Calculated properties

Ge2La5P2 in Cmce / r2SCAN+rVV10 / NN Ge–Ge separation 2.72 Å / nearest-neighbour bond length d(La–P) 3.01 Å
Al5As5In2Sb2 in R3m / PET-MAD-S 1.6 (machine-learned potential) / volume per atom 26.2 Å³ per atom
CaCrLaMoO6 in Pc / r2SCAN+U / volume per atom 12.0 Å³ per atom
pyrite-type S2Zn, on the r2SCAN structure / B3LYP / calculated electronic band gap 2.90 eV [observed: band gap = 2.7 eV]
amorphous B61Si39 oxide / r2SCAN with HSE06's shift (remark: a learned potential made the glass) / calculated Tauc gap energy ET 8.096 eV / real part of the refractive index at 633 nm 1.454
Cu2Li2S4U in C2/m / DFT-r2SCAN / calculated electronic band gap 0.46 eV
InIr4Ti5 in P4/mmm / DFT-r2SCAN / In 5p orbital occupancy per atom 2.5 / centre of gravity of the occupied In 5p states with respect to the Fermi energy -3.23 eV
O6SSi3 in Cmm2 / r2SCAN+rVV10 / formation enthalpy -2.69 eV/atom
Br6CaTlV in C2/c / r2SCAN+U+rVV10 / local magnetic moment on V 1.86 μ_B
CoY4 in Fdd2 / DFT-r2SCAN / total magnetic moment per atom 0.17 Bohr magnetons per atom
In8IrLa2 in P4/mmm / DFT-r2SCAN / R at λ = 450 nm 59 % / R at λ = 550 nm 66 % / R at λ = 633 nm 65 % / R at λ = 650 nm 64 %
Ag5Br6 in C2/m / r2SCAN+rVV10 / real permittivity ε′ at 633 nm 3.0 / ε2 at 633 nm 0.11
Co7Fe3 in C2/m / DFT-r2SCAN / volume per atom 11.2 Å³ per atom
GeBi2S2Te2 in R3m / optB88-vdW / compression modulus 34 GPa
Ga2NSb in P3m1 / DFT (LDA) / volume per atom 18.5 Å³ per atom
BaNO2Ta in P4/mmm, positive charge carriers (holes) / r2SCAN + SOC (remark: The undoped crystal's own electrons and holes change the coefficient by 10 μV/K or more up to 10¹⁹ per cm³ at 900 K, and the second set's often at heavier doping and lower temperature too. Those values hang on the gap, and on giving electrons and holes the same relaxation time. r2SCAN usually makes a gap too narrow. HSE06 gives these bands a gap of 1.43 eV) / S at carrier concentration 1e+18 cm⁻³ and T = 600 K 570 uV/K / S at carrier concentration 1e+19 cm⁻³ and T = 600 K 384 uV/K / S at carrier concentration 1e+20 cm⁻³ and T = 600 K 224 uV/K / S at carrier concentration 1e+21 cm⁻³ and T = 600 K 134 uV/K